Computed values

When NbIrGa$_5$ (space group P4/mmm) is calculated with LAK, the volume of the unit cell is 119.1 Å³ and the number of formula units Z is 1. When FeZn (space group P4/mmm) is calculated with r2SCAN, the conventional cell volume is 25.02 Å³ and the number of formula units Z is 1. When MgPd$_3$ (space group Cmmm) is calculated with PBE, the cell volume V (8 atoms) is 124.8 Å³. When Ti$_5$Si$_2$Bi (space group I4/mcm) is calculated with r2SCAN, the volume of the unit cell (32 atoms) is 540.8 Å³.